crystal & symmetry & method & remark & result \\
\hline
LiMnCl$_{3}$ & P6$_{3}$22 & r2SCAN+U & - & cell volume 198.4 Å³; number of formula units Z 2 \\
FeSi-type PtAl & - & DFT-PBEsol & - & conventional cell volume 115.4 Å³; number of atoms in the cell 8; volume per atom 14.42 Å³ \\
Fe$_{2}$Ir & C2/m & DFT (r2SCAN) & doubtful & cell volume 154.5 Å³; number of formula units Z 4 \\
Cs$_{3}$Li$_{2}$ScCl$_{2}$F$_{6}$ & P$\bar{3}$m1 & DFT (r2SCAN) & - & volume of the unit cell 297.2 Å³; number of formula units Z 1 \\
Mg2Cd3Te5 & I-4m2 & DFT-PBEsol & - & cell volume V (20 atoms) 677.8 Å³ \\
Ca$_{3}$ZnO$_{4}$ & I4/mmm & rigid-ion Morse (force field) & - & conventional cell volume 202.6 Å³; number of atoms in the cell 16; volume per atom 12.66 Å³ \\
C$_{2}$I$_{4}$O$_{2}$Pt$_{2}$ & C2/c & rVV10 & - & unit cell volume (Z = 4) 1130 Å³; volume per atom 28.25 Å³ \\
Ni$_{2}$AgPb & Fm$\bar{3}$m & DFT (LDA) & - & unit cell volume (Z = 4) 228.8 Å³; volume per atom 14.30 Å³ \\
Ba$_{2}$InO$_{3}$Br & P4/nmm & hybrid DFT (HSE06) & - & cell volume V 284.4 Å³; number of atoms in the cell 14; volume per atom 20.31 Å³ \\
Mn2Ti4Si2Ge3 & Ibam & DFT-PBE & - & unit cell volume 683.8 Å³; number of formula units Z 4 \\
Zr$_{4}$Rh$_{2}$O & Fd$\bar{3}$m & DFT (r2SCAN) & - & volume of the conventional unit cell 1917 Å³; number of formula units Z 16; volume per atom 17.12 Å³ \\
Y$_{5}$Sn$_{3}$ & P6$_{3}$/mcm & PET-OMATPES (a learned potential that was trained on r2SCAN), at its own relaxed structure and not DFT's & - & unit cell volume 458.6 Å³; number of atoms in the cell 16 \\
Lu$_{2}$GaAlO$_{6}$ & R3 & DFT-PBEsol & doubtful & cell volume (hexagonal axes, 30 atoms) 337.5 Å³ \\
ZrTi$_{2}$TaN$_{4}$ & P4mm & MACE-MPA-0 (machine-learned potential) & - & unit cell volume 85.57 Å³; number of formula units Z 1 \\
YAuO$_{2}$ & R$\bar{3}$m & SCAN+rVV10 & - & volume of the conventional unit cell (hexagonal axes) 195.6 Å³; number of atoms in the cell 12; volume per atom 16.30 Å³ \\
AlBP$_{2}$ & Amm2 & rev-vdW-DF2 & - & unit cell volume 153.1 Å³; number of formula units Z 2 \\